First-principles data

Within DFT (r2SCAN), a Cl interstitial defect in melt-quenched amorphous TeO (atomic ratio Te:O = 33.3:66.7) (mean of the individual site values, E_F at the valence band top, Δμ = 0 relative to the Cl₂ molecule) (remark: the same calculation in HSE06 failed its lab check; a learned potential made the glass) is found to have a formation energy E^f[X^q] at q = +1 of -0.81 eV, a formation energy E^f[X^q] at q = 0 of 0.62 eV and a formation energy E^f[X^q] at q = -1 of 0.85 eV.

An Al interstitial defect in melt-quenched amorphous InGaZnO (atomic ratio In:Ga:Zn:O = 14.3:14.3:14.3:57.1) (site-averaged, E_F at VBM, μ_Al from fcc Al) was studied in DFT (r2SCAN) (remark: the same calculation in HSE06 failed its lab check; a learned potential made the glass), where its formation energy E^f[X^q] at q = +3 equals -8.29 eV.

A neutral F vacancy in NaF (rock-salt, charge 0, unpaired electrons: 1) was studied in hybrid DFT (HSE06) (remark: not checked against measurements), where its ΔE_f referenced to half a gas-phase F₂ molecule equals 6.74 eV.

Within DFT (r2SCAN), Re at the Ge position in melt-quenched amorphous GeO (atomic ratio Ge:O = 33.3:66.7) (averaged over sites, E_F − E_v = 0, reservoirs hcp Re and elemental Ge) (remark: the same calculation in HSE06 failed its lab check; a learned potential made the glass) is found to have a formation energy E^f[X^q] at q = +2 of -1.29 eV, a formation energy E^f[X^q] at q = +1 of 0.06 eV, a formation energy E^f[X^q] at q = 0 of 2.69 eV and a formation energy E^f[X^q] at q = -1 of 6.12 eV.